Simulation summary

Pb2SnGeS4 (Cm) / r2SCAN / energy of formation: -0.5 eV per atom
cubic Ti$_{3}$ScN$_{4}$ (Pm$\bar{3}$m) / PBEsol / energy of formation: -2.0 eV per atom
Pd2Ni2SeSTe2 (P3m1), 1 + 1 superlattice / SevenNet-0 (machine-learned potential) (remark: doubtful: it relaxed to a cell whose proportions differ from the given one's by over 8%) / energy of formation: -0.2 eV per atom
Sr3Ga2Se6 (C2/c) / r²SCAN+rVV10 / energy of formation: -1.6 eV per atom
rhombohedral DySBr (R$\bar{3}$m) / PBE / energy of formation: -2.0 eV per atom
orthorhombic NbScO$_{2}$F$_{4}$ (Amm2) / r²SCAN+rVV10 / energy of formation: -3.6 eV per atom
hexagonal Co$_{3}$LaGe$_{2}$ (P6/mmm) / r2SCAN / energy of formation: -0.3 eV per atom
rhombohedral CoTc$_{3}$Zr$_{2}$ (R$\bar{3}$m) / r2SCAN / energy of formation: -0.3 eV per atom
BOF (P41) / r²SCAN0 / energy of formation: -2.8 eV per atom [experiment: B3O3F3 (phase not stated): formation enthalpy -2454 kJ/mol (298.15 K, solution calorimetry)]
orthorhombic CdMg$_{3}$N$_{2}$I$_{2}$ (Cmm2) / PW91 (remark: doubtful: it includes the strain energy of another functional's geometry) / energy of formation: -0.5 eV per atom
hexagonal Hf$_{2}$S (P6$_{3}$/mmc) / LDA (remark: doubtful: it includes the strain energy of another functional's geometry) / energy of formation: -1.2 eV per atom
Pt3CdIn5 (P3m1) / r2SCAN / energy of formation: -0.6 eV per atom
Ba2Ca7B18S36 (P-3) / r2SCAN / energy of formation: -1.1 eV per atom
hexagonal SnZnCa (P6$_{3}$mc) / PBE / energy of formation: -0.5 eV per atom
trigonal Be$_{2}$CaP$_{2}$ (P$\bar{3}$m1) / PBEsol / energy of formation: -0.8 eV per atom
tetragonal GaInSiTe$_{4}$ (I$\bar{4}$) / r2SCAN / energy of formation: -0.2 eV per atom
tetragonal CuI (P4/nmm) / optB86b-vdW / energy of formation: -0.1 eV per atom [experiment: CuI (F-43m): formation enthalpy -68.2 kJ/mol (298 K)]
rhombohedral KIO$_{3}$ (R$\bar{3}$) / r2SCAN / energy of formation: -1.0 eV per atom [experiment: KIO3 (P1): formation enthalpy -508.4 kJ/mol, or -1.054 eV/atom (298 K)]
orthorhombic FeO$_{2}$ (Pca2$_{1}$) / r²SCAN+U / energy of formation: -1.1 eV per atom
monoclinic AlInS$_{3}$ (Cc) / PBE+D3(BJ) (remark: doubtful: it includes the strain energy of another functional's geometry) / energy of formation: -0.9 eV per atom
rhombohedral VNbFe$_{2}$O$_{6}$ (R3) / r2SCAN / energy of formation: -2.2 eV per atom
rhombohedral OsCrCd$_{2}$O$_{6}$ (R3) / r2SCAN / energy of formation: -1.5 eV per atom
hexagonal SnAgPd$_{2}$ (P$\bar{6}$m2) / PBEsol / energy of formation: -0.2 eV per atom
orthorhombic CuAg$_{2}$F$_{4}$ (Cmce) / r2SCAN / energy of formation: -1.4 eV per atom
hexagonal WTiN$_{2}$ (P$\bar{6}$m2) / PBEsol / energy of formation: -1.2 eV per atom
rhombohedral Hf$_{2}$CN (R$\bar{3}$m) / r2SCAN / energy of formation: -1.6 eV per atom
trigonal Ga$_{9}$Ni$_{7}$ (P$\bar{3}$1m) / PBE / energy of formation: -0.4 eV per atom
VTa3N4 (P-6m2) / WC (remark: doubtful: it includes the strain energy of another functional's geometry) / energy of formation: -1.6 eV per atom
tetragonal Sn$_{2}$NiCo (P4/mmm) / PET-OMat-S (machine-learned potential) / energy of formation: 0.1 eV per atom
SrLaAlO4 (I4mm) / r2SCAN / energy of formation: -3.4 eV per atom
monoclinic Zn$_{4}$SbPI$_{2}$ (P2$_{1}$) / r²SCAN+rVV10 / energy of formation: -0.3 eV per atom
trigonal Na$_{2}$B$_{3}$N$_{3}$Se (P321) / r²SCAN+rVV10 / energy of formation: -1.3 eV per atom